Simulation summary

crystal  space group  method  remark  result
LiTh3SbO5  P4/nmm  DFT (r2SCAN)  -  net moment 0.00 μB/formula unit
MgCr5S8  I-4m2  DFT (r2SCAN)  -  total spin moment 16.00 μB per formula unit
Ta4ReRu3  R-3m  DFT (PBE)  -  net magnetic moment 0.00 μB per formula unit
Ti2VSn2C2  P-3m1  DFT (r2SCAN)  -  total spin moment per formula unit 0.00 μB
Th2Au2In  P4/mbm  DFT (r2SCAN)  -  magnetic moment per formula unit 0.00 μB
Zr3Ga2  P4/mbm  DFT (r2SCAN)  -  magnetic moment 0.00 μB per formula unit
CsScW2O8  P-3m1  hybrid DFT (HSE06)  -  net magnetic moment 0.00 μB/formula unit
VP2O7  Fdd2  r²SCAN+U  -  net magnetic moment 0.00 μB/formula unit
Sc2BiAs  P63/mmc  r²SCAN+rVV10  -  net magnetic moment 0.00 μB/formula unit
Nd3Os4Ge13  Pm-3n  DFT (r2SCAN)  4f moments left out  net moment 0.00 μB per formula unit
TlMg24Cd7PS31  R3m  r²SCANh  -  net magnetic moment per formula unit 0.00 μB
HfCr2TiN2  Pm  DFT (r2SCAN)  doubtful; another spin order may be lower  net moment 2.16 μB/formula unit